Computed values

r²SCAN+rVV10 gives TiSi2(010) (Cmcm) on RuAl(110) (Pm-3m) a separation work of 4.38 J m⁻², a shortest interatomic distance across the interface of 2.28 Å and a contact potential across the interface of 0.46 eV.